Task: estimate the PBE result for InAgSe2 (space group R-3m).
Answer: cell volume (hexagonal axes, 12 atoms) 276.1 Å³

Q: What does r2SCAN give for Ga5NiCa (space group P4/mmm)?
A: The cell volume (Z = 1) is 120.8 Å³ and the volume per atom is 17.25 Å³.

Q: What does r2SCAN give for PtAu (space group Pm-3m)?
A: The cell volume is 32.84 Å³, the number of atoms in the cell is 2 and the volume per atom is 16.42 Å³.

Task: estimate the PBEsol result for Hf2YB6 (space group R-3m).
Answer: cell volume (hexagonal axes) 279.5 Å³ and number of formula units Z 3

Q: What does r2SCAN give for Ir4Ba11O24 (space group I41/a)?
A: The cell volume (156 atoms) is 2519 Å³.

Task: estimate the HSE06 result for GaScZnO4 (space group P2/m).
Answer: cell volume (14 atoms) 158.9 Å³

Task: estimate the r2SCAN result for chalcopyrite-type SnZnSb2.
Answer: cell volume 504.8 Å³ and number of atoms in the cell 16

Task: estimate the r2SCAN result for Ba2P2Se6 (space group P21/c).
Answer: cell volume (Z = 2) 592.4 Å³ and volume per atom 29.62 Å³

Q: What does PBEsol give for MoW (space group Cmmm)?
A: The cell volume (4 atoms) is 62.19 Å³.

Task: estimate the PBEsol result for B4NPSb2 (space group R3m).
Answer: cell volume (hexagonal axes) 322.6 Å³ and number of atoms in the cell 24

Task: estimate the r2SCAN result for WC-type VN.
Answer: cell volume (2 atoms) 16.96 Å³

Task: estimate the r2SCAN+rVV10 result for Ba2H4O (space group P21/m).
Answer: cell volume (Z = 2) 220.1 Å³

Q: What does r2SCAN give for WZr8 (space group I4/mmm)?
A: The cell volume is 399.7 Å³, the number of formula units Z is 2 and the volume per atom is 22.20 Å³.

Q: What does r2SCAN give for Li2Y2Ge3 (space group Cmcm)?
A: The cell volume (28 atoms) is 535.1 Å³.

Task: estimate the PBEsol result for SnSiO4 (space group P-6m2).
Answer: cell volume 268.5 Å³ and number of atoms in the cell 12

Task: estimate the r2SCAN result for CdAgRbTe2 (space group I-4m2).
Answer: cell volume 327.2 Å³ and number of formula units Z 2

Q: What does r2SCAN+rVV10 give for cubic K2SiF6?
A: The cell volume is 500.0 Å³ and the number of formula units Z is 4.

Q: What does r2SCAN+rVV10 give for TcN (space group F-43m)?
A: The cell volume (Z = 4) is 93.84 Å³.

Task: estimate the r2SCAN result for Sc2GaB2 (space group Pmmm).
Answer: cell volume 1074 Å³ and number of atoms in the cell 80

Task: estimate the r2SCAN result for Ta8K3Te4Se6S6 (space group P-6m2).
Answer: cell volume 707.9 Å³ and number of formula units Z 1

Task: estimate the MACE-MPA-0 (machine-learned potential) result for CaRuO4 (space group I41/amd).
Answer: cell volume (Z = 4) 366.7 Å³

Task: estimate the r2SCAN result for ThNa2As2 (space group P-3m1).
Answer: cell volume 131.9 Å³ and number of formula units Z 1

Task: estimate the PET-OMAD-S (machine-learned potential) result for PdVS2 (space group P-6m2).
Answer: cell volume (4 atoms) 60.49 Å³

Q: What does PBEsol give for ZnInGaTe2S2 (space group P1)?
A: The cell volume (7 atoms) is 184.4 Å³.

Q: What does GFN1-xTB (tight binding) give for Sn (space group Fm-3m)?
A: The cell volume (4 atoms) is 80.34 Å³ and the volume per atom is 20.08 Å³.

Q: What does MACE-MPA-0 (machine-learned potential) give for Ag2CaSi2 (space group I4/mmm)?
A: The cell volume (10 atoms) is 196.5 Å³.

Q: What does PBEsol give for Ti2CO (space group P4/mmm)?
A: The cell volume is 38.58 Å³, the number of atoms in the cell is 4 and the volume per atom is 9.646 Å³.

Q: What does PBE give for h-ScN?
A: The cell volume is 54.09 Å³ and the number of atoms in the cell is 4.

Task: estimate the r2SCAN result for HgCsBrICl (space group P21/m).
Answer: cell volume 432.2 Å³, number of formula units Z 2 and volume per atom 43.22 Å³

Task: estimate the r2SCAN result for GaInNi4La2 (space group P-3m1).
Answer: cell volume 153.4 Å³, number of formula units Z 1 and volume per atom 19.18 Å³

Task: estimate the CHGNet 0.3.0 (machine-learned potential) result for AlIn3P2As2 (space group Cm).
Answer: cell volume 418.2 Å³ and number of formula units Z 2

Task: estimate the PET-OMAD-S (machine-learned potential) result for Sn4P7N (space group R3).
Answer: cell volume (hexagonal axes, Z = 3) 706.5 Å³